Crystal & Symmetry & Method & Result \\
\hline
NaCl-type SnTe & - & SCAN & volume of the conventional unit cell 255.3 Å³; number of atoms in the cell 8; volume per atom 31.91 Å³ \\
tetragonal Tl6La4TiTa4O21 & P4/m & r2SCAN & volume of the conventional unit cell (Z = 1) 675.7 Å³ \\
tetragonal CuAuAl2Se4 (copper gold aluminum selenide) & I-4 & WC & volume of the conventional unit cell (16 atoms) 370.1 Å³; volume per atom 23.13 Å³ \\
trigonal Au3AgIn intermetallic & P3m1 & LDA & volume of the conventional unit cell (5 atoms) 96.42 Å³ \\